{"formula": "Au2Ba5O8", "sg": "I4/mmm", "xc": "r2SCAN + spin-orbit coupling", "carrier concentration n = p in the undoped material at 900 K [cm^-3]": 5.5e+15}
{"formula": "Co7Te4O12Br6", "sg": "C2/c", "xc": "hybrid DFT (HSE06)", "largest magnitude of the magnetisation integrated over one Co-centred atomic sphere [Bohr magnetons]": 2.58}
{"formula": "TiCo2Pt", "sg": "P4/mmm", "xc": "DFT-PBEsol", "a-axis lattice constant [Å]": 3.692, "c [Å]": 3.634, "mass density [g cm⁻³]": 12.09, "nearest-neighbor distance averaged over all atoms [Å]": 2.590, "avg. distance from Pt to its 12 NNs [Å]": 2.597}
{"formula": "silver perrhenate", "sg": "I41cd", "xc": "r2SCAN+D3(BJ)", "remark": "doubtful", "hole eff. mass (directional harmonic avg.) [mₑ]": 7.566}
{"formula": "Sn4Ga2Ba", "sg": "Cmmm", "xc": "DFT (r2SCAN)", "DOS(E_F) [per eV per atom]": 0.44}
{"formula": "Nb2PtSe6", "sg": "C2/m", "case": "neutral selenium vacancy defect (Vac(Se)) (site 3 of 3), relative to the pure elements, supercell of 27 atoms", "xc": "DFT (r2SCAN)", "remark": "doubtful: it includes the strain energy of another functional's geometry", "defect formation energy [eV]": 1.74}
{"formula": "Mg2Ni5Si4", "sg": "Fmmm", "xc": "DFT (r2SCAN)", "Ni 3d PDOS at E_F (states/eV/Ni atom)": 0.42, "Si 3p PDOS at E_F (states/eV/Si atom)": 0.33}
{"formula": "C2H6MgO6", "sg": "P21/c", "xc": "r2SCAN+rVV10", "H 1s orbital occupancy per atom": 0.5, "band center ε_1s − E_VBM of occupied H states [eV]": -5.69, "C 2p orbital occupancy per atom": 2.0, "band center ε_2p − E_VBM of occupied C states [eV]": -5.46, "O 2p orbital occupancy per atom": 4.9, "band center ε_2p − E_VBM of occupied O states [eV]": -2.90}
{"formula": "Ti2Pr2O5S2(107) slab", "sg": "I4/mmm", "case": "S termination above PrO, Ti, S, O, O, O, PrO and Ti, from the bulk band edges", "xc": "hybrid DFT (HSE06)", "remark": "4f levels left out", "E_vac − E_VBM [eV]": 7.06}
{"formula": "Sn3AlIn2Au4", "sg": "P3m1", "xc": "DFT (r2SCAN)", "incompressibility [GPa]": 80}
{"formula": "BiNa3O4", "sg": "P2/c", "case": "at a temperature of 600 K", "xc": "DFT (r2SCAN)", "lattice heat conductivity [W/(m·K)]": 1.6, "lattice thermal conductivity κ_pure of isotopically pure material [W/(m·K)]": 1.6, "phonon thermal conductivity κ_ph in grains of size 100 nm [W/(m·K)]": 1.4, "phonon thermal diffusivity [mm²/s]": 0.51, "C_V/V [MJ/(m³ K)]": 3.05, "heat-capacity-weighted anharmonic phonon linewidth as a percentage of frequency": 7.5}
{"formula": "AlGaCu2Te4(001) slab", "sg": "I-42m", "case": "a half layer of Cu termination above 2 Te", "xc": "r2SCAN+rVV10", "isotropic part of the surface stress tensor (positive for tension) [N/m]": 0.0}
{"formula": "ScMgYS4", "sg": "Imma", "xc": "DFT (r2SCAN)", "modulus of rigidity [GPa]": 28.1, "modulus of elasticity in tension [GPa]": 74.4, "Poisson ratio": 0.32, "mass density [g cm⁻³]": 2.94, "B [GPa]": 70.2, "universal anisotropic index": 0.49}
{"formula": "AuSrBaAs", "sg": "F-43m", "xc": "WC", "effective mass of electrons [mₑ]": 0.13}
{"formula": "VTaMgO6", "sg": "P42nm", "xc": "DFT (r2SCAN)", "computed band gap [eV]": 1.34}
{"formula": "TlBr2", "sg": "Pnna", "xc": "hybrid DFT (HSE06)", "computed minimum direct band gap [eV]": 2.32, "computed band gap with SOC [eV]": 2.30, "computed minimum vertical band gap in the presence of SOC [eV]": 2.30}